First-principles data

r²SCAN gives Zr2PdBe2 (P4/mbm) a n(Zr 4d) per atom summed over filled states of 2.9, a centre of gravity of the occupied Zr 4d states with respect to the Fermi energy of -1.73 eV, a n(Pd 4d) per atom summed over filled states of 9.1 and a centre of gravity of the occupied Pd 4d states with respect to the Fermi energy of -3.57 eV.
HSE03 predicts that lithium borocarbide (P-6m2, no. 187) has a theoretical band gap of 0.0 eV.
r²SCAN gives Sc4Pd2CuGa (R-3m, no. 166) a plasma energy of 4.43 eV, a square root of the mean-square Fermi velocity of 4.82 ×10⁵ m/s, a ρ0λ product of 12.6 ×10⁻¹⁶ Ω m², a smallest principal plasma frequency of 4.35 eV, an ωp,max of 4.47 eV and an electrical resistivity times electron mean free path (ρ·λ) for transport along the best axis of 12.5 ×10⁻¹⁶ Ω m².
r²SCAN predicts that Hf4NbC4 (I4/m) has a plasma energy of 3.81 eV, a square root of the mean-square Fermi velocity of 3.99 ×10⁵ m/s, a ρ0λ product of 15.2 ×10⁻¹⁶ Ω m², a smallest principal plasma frequency of 3.33 eV, an ωp,max of 4.03 eV and an electrical resistivity times electron mean free path (ρ·λ) for transport along the best axis of 14.6 ×10⁻¹⁶ Ω m².
MACE-MPA-0 (machine-learned potential) predicts that NaSc2BiO6 (R3, no. 146) has an elastic stiffness c44 of 50.89 GPa, a ν (Hill average) of 0.300, a longitudinal wave speed cL in a polycrystal of 6.022 km s⁻¹, a transverse wave speed cT in a polycrystalline solid of 3.216 km s⁻¹ and a Debye temperature from elastic constants of 452.4 K.
r2SCAN+rVV10 with HSE06 band edges predicts that Br at the Te position in CaTe2 (Pa-3, no. 205) has a zero-phonon transition energy for electron capture by the q = 0 defect of 1.36 eV, a relaxation energy for electron capture in charge state 0 of 0.38 eV, an average vibrational quantum for electron capture by a centre of charge 0 of 14 meV, a lower bound on the Huang–Rhys factor S for electron capture in charge state 0 of 26.5, a configuration-coordinate crossing-point barrier for electron capture by the 0 charge state of 0.63 eV and an emission peak energy for radiative electron capture in charge state 0 of 0.98 eV.
GGA-PBEsol predicts that Sc4TiVNi6 (C2/m) (at 10 GPa) has a cell volume per atom of 14 Å³/atom.
DD-RSH-CAM gives Ti substituting for Cd in wurtzite CdSe (P63mc) (5.56% Ti) a maximum local spin moment of 1.624 μ_B.